Simulation summary

Compound, Space group, System, Functional, Remark, Result
HgSb2SeSCl2, #8, (100) plane strained biaxially by +1%, HSE06, -, largest Hg–ligand distance in the first coordination shell 3.961 Å
Zr3SnO8, #42, -, r²SCAN+rVV10, -, largest longitudinal-mode acousto-optic figure of merit 0.87 10⁻¹⁵ s³/kg; maximum n⁷p²/(ρv) for Brillouin scattering 120 10⁻⁹ m² s/kg; pressure coefficient of the mean refractive index -0.10 10⁻³ per GPa; maximum stress-optic coefficient 6.51 per TPa
La2ZnScS5, Cmc21, -, r²SCAN, -, stiffness matrix element C11 151 GPa; stiffness matrix element C12 48.7 GPa; stiffness matrix element C13 63.5 GPa; stiffness matrix element C22 112 GPa; stiffness matrix element C23 53.5 GPa; stiffness matrix element C33 110 GPa
ordered Hf0.5Ti1.5Zn, #123, -, r²SCAN, -, Hf magnetic moment 0.04 μB
KErCl4, #15, -, r²SCAN+rVV10 shifted to the HSE06 gap, -, n at 589 nm along the indicatrix axis 5° from the crystallographic c axis 1.64; 589 nm index of refraction with vibration direction approximately normal to (100) 1.65; index of refraction along b at a wavelength of 589 nm 1.66
BeCd4S5, #82, (001) plane strained biaxially by +2.25%, r²SCAN, -, V/N 23.0 A^3/atom
La5AsS5, C2/m, -, r²SCAN+rVV10, -, imaginary part of the dielectric constant due to interband transitions at 0.5 eV 1.5; imaginary part of the dielectric constant due to interband transitions at 0.75 eV 6.3; imaginary part of the dielectric constant due to interband transitions at 1 eV 3.1; imaginary part of the dielectric constant due to interband transitions at 1.25 eV 1.9; imaginary part of the dielectric constant due to interband transitions at 1.5 eV 0.79; imaginary part of the dielectric constant due to interband transitions at 2 eV 0.70
Sr7CaPt2O12, #155, -, r²SCAN, -, bulk/shear modulus ratio 1.85; longitudinal wave velocity 5.41 km/s; transverse speed of sound 3.03 km/s; average sound velocity 3.38 km/s; Debye temperature θD 412 K; theoretical minimum κL 1.1 W/(m K)
zinc-blende aluminium arsenide, #216, "selenium atom occupying an arsenic lattice site, in the growth limit that most favours this defect", r²SCAN with HSE06 band edges, further charges may be stable, formation energy (EF = Eg/2) 0.08 eV
Sc4SnC2Te, #187, -, r²SCAN, -, C 2p-band center vs. EF (occupied states) -2.20 eV; tellurium 5s occupation number per atom 1.7; Te 5s-band center vs. EF (occupied states) -12.07 eV; tellurium 5p occupation number per atom 4.6; Te 5p-band center vs. EF (occupied states) -3.68 eV
Bi6WO12, #148, "vacancy on the oxygen sublattice, Wyckoff position 18f (0.04, 0.2, 0.39), at the chemical potential limit most favorable to the defect", r²SCAN+rVV10 with HSE06 band edges, further charges may be stable, formation energy at the VBM for charge state +2 -2.82 eV; formation energy at the VBM for charge state +1 -0.43 eV; formation energy at the VBM for charge state 0 1.28 eV
Y6Al2N, Fm-3m, -, r²SCAN, -, EFG tensor eigenvalue Vzz for Y -9.35 ×10²¹ V/m²; electric field gradient asymmetry η at the yttrium nucleus 0.00; EFG tensor eigenvalue Vzz for Al 0.00 ×10²¹ V/m²; EFG tensor eigenvalue Vzz for N 0.00 ×10²¹ V/m²